Calculated properties

Compound & Symmetry & Case & Theory & Remark & Result \\
\hline
MoSeCl3 & C2/c & - & r2SCAN+U+rVV10 & - & vibrational free energy at 50 K 34 meV/atom; vibrational free energy at 100 K 30 meV/atom; vibrational free energy at 200 K 11 meV/atom; vibrational free energy at 298 K -18 meV/atom; vibrational free energy at 600 K -150 meV/atom; vibrational free energy at 1000 K -384 meV/atom \\
ordered Zr$_3$Ge$_{0.5}$Si$_{0.5}$ & Amm2 & - & r2SCAN & the magnetic order is undecided & magnetic moment per atom 0.10 Bohr magnetons per atom \\
TiCrMnC & P4/mmm & double counting: fixed, bands: r2scan, kelvin: 600 & r2SCAN+DMFT at 600 K with a fixed double counting, paramagnetic & - & gap in the paramagnetic DMFT spectral function 0.0 eV; DMFT mass enhancement 1/Z 1.46; Sommerfeld coefficient γ per formula unit from DMFT 11.8 mJ/(mol K²); max. long-lived local moment m$_z$ (DMFT, PM phase) 0.59 μ_B; largest equal-time local moment along one axis in DMFT 2.00 μ_B \\
K$_2$Mg$_2$Si$_2$O$_7$ & P$\bar{3}$1m & - & r2SCAN & - & magnetic moment per atom 0.00 Bohr magnetons per atom \\
cubic ZnSe(110) with a β-Mo$_2$N(001) overlayer & - & - & r2SCAN+rVV10 & - & shortest interfacial contact distance 2.09 angstrom; dipole potential step across the interface -1.03 eV \\
rock-salt magnesia & - & vacancy-assisted diffusion of substitutional F on O sites, 3+ charge state & r2SCAN & The guest and the vacancy have formal charges of one sign, so they may repel, and be kept together only by the definition; this method missed its lab check & migration barrier in all three dimensions 1.60 eV \\
Ba$_2$Mn$_2$S$_5$ & C2/m & - & r2SCAN & - & avg. Bader charge (Ba) 1.51 e; avg. Bader charge (Mn) 1.27 e; avg. Bader charge (S) -1.11 e \\
CuVO(SeO$_3$)$_2$ & P2$_1$/c & - & r2SCAN+rVV10 shifted to the HSE06 gap & - & index of refraction for 589 nm light polarized perpendicular to the bc-plane 1.93; index of refraction for c-polarized light (589 nm) 2.05; index of refraction along b at a wavelength of 589 nm 2.31 \\
KZnSb & P$\bar{6}$m2 & - & r2SCAN+rVV10 and r2SCAN & - & Fröhlich α (holes) 0.562; hole polaron stabilization energy 11 meV; mean longitudinal optical phonon energy 19 meV \\
YNiAl$_2$(100) slab & Cmmm & 4.2 Å thick film & PBEsol & - & surface energy 1.58 J/m^2 \\
Mg$_2$Pt$_5$Cu & I4/mmm & - & r2SCAN & - & imaginary part of the interband dielectric function at 0.5 eV 64; imaginary part of the interband dielectric function at 0.75 eV 44; imaginary part of the interband dielectric function at 1 eV 27; imaginary part of the interband dielectric function at 1.25 eV 24; imaginary part of the interband dielectric function at 1.5 eV 25; imaginary part of the interband dielectric function at 2 eV 21 \\
BaMg$_5$Bi$_4$ & P$\bar{3}$m1 & - & GW (G₀W₀@r2SCAN) & - & calculated bandgap 0.85 eV \\
Sr$_3$ZnPtO$_6$ & R$\bar{3}$c & vacancy on the O sublattice & r2SCAN with HSE06 band edges & further charges may be stable & 300 K emission peak width (FWHM) for capture of a CBM electron by the +1 charge state 0.59 eV \\
AgAlS$_2$ (silver aluminum disulfide) & Pna2$_1$ & (010) surface, 3.9 Å thick film & PBEsol & - & surface energy 0.45 J/m^2 \\
MoSiSb & I4mm & - & PET-OMAD-S (machine-learned potential) & - & bulk modulus B$_0$ 148 GPa \\
NbVO4 & C2/m & - & r2SCAN+U & - & calculated minimum direct energy gap 1.52 eV \\
CoF2 & Fm-3m & - & r2SCAN+U & - & energy separation to the next valence band of the same spin 0.00 eV \\
chalcopyrite LiInTe2 & I-42d & - & r2SCAN and r2SCAN+rVV10 & signs depend on the cell's orientation & r63 (ionic) -1.38 pm/V; r41 (ionic) -0.41 pm/V \\
Ba$_3$Pt$_2$Ga$_4$ & C2/m & - & r2SCAN & - & C$_{abs}$/V of a small sphere in water (400–700 nm) 23 μm²/μm³; C$_{abs}$/V of a small sphere in water (700–1350 nm) 6.6 μm²/μm³ \\
MoNiIr & Imm2 & - & r2SCAN & - & ρλ along the worst axis 19.1 ×10⁻¹⁶ Ω m² \\
Ti2B3 & Cmcm & - & r2SCAN+DMFT at 600 K with a fixed double counting, paramagnetic & - & gap in the paramagnetic DMFT spectral function 0.0 eV; DMFT mass enhancement 1/Z 1.13; Sommerfeld coefficient γ per formula unit from DMFT 3.5 mJ/(mol K²); largest equal-time local moment along one axis in DMFT 1.56 μ_B; max. long-lived local moment m$_z$ (DMFT, PM phase) 0.09 μ_B \\
In$_3$Bi$_2$ & C2/c & - & r2SCAN+rVV10 & - & zz component of the Bi electric-field-gradient tensor in its principal axis system -20.4 ×10²¹ V/m²; quadrupole asymmetry parameter for bismuth 0.54; Bi NQCC (absolute value) 208 MHz; highest pure quadrupole resonance frequency of bismuth 33.9 MHz \\
Y$_3$Au$_4$Zn$_4$ & Immm & - & r2SCAN & - & ρλ along the worst axis 23.2 ×10⁻¹⁶ Ω m² \\
La3InO6 & Cmc21 & Ni on In's site & HSE06 & - & (-1/-2) CTL above the VBM 3.52 eV; (-1/-2) CTL below the CBM 0.76 eV \\